1. PtCa₂P (Amm2, No. 38): PET-OMat-S (machine-learned potential) conventional cell volume 186.5 Å³, number of formula units Z 2
2. Fe₅Hf (F4̄3m, No. 216): optPBE-vdW conventional cell volume 315.4 Å³, number of atoms in the cell 24
3. HfGeO₄ (I4̄m2, No. 119): HSE06 conventional cell volume (12 atoms) 146.7 Å³, volume per atom 12.22 Å³
4. ZrNiSr₂O₆ (R3̄, No. 148): r2SCAN+U conventional cell volume (hexagonal axes, Z = 3) 361.8 Å³
5. Mn2NiPtSb2 (P-4m2): r2SCAN conventional cell volume (6 atoms) 111.2 Å³
6. Mo₁₄KSb₄ (P4/mmm, No. 123): r2SCAN conventional cell volume (19 atoms) 378.1 Å³
7. Ga₃In₅S₈ (P3m1, No. 156): rev-vdW-DF2 conventional cell volume (16 atoms) 394.9 Å³
8. SnCd₂GeP₄ (Fmm2, No. 42): PBEsol conventional cell volume 755.6 Å³, number of formula units Z 4
9. CrTi₃HfC₅ (R3m, No. 160): r2SCAN conventional cell volume (hexagonal axes) 306.9 Å³, number of formula units Z 3
10. Mg₄CaSrO₆ (C2/m, No. 12): r2SCAN conventional cell volume 283.1 Å³, number of formula units Z 2, volume per atom 11.79 Å³
11. MnK₂Te₂ (Ibam, No. 72): r2SCAN conventional cell volume (Z = 4) 728.8 Å³
12. Ga₂PdLi (Fm3̄m, No. 225): r2SCAN+rVV10 conventional cell volume (Z = 4) 225.1 Å³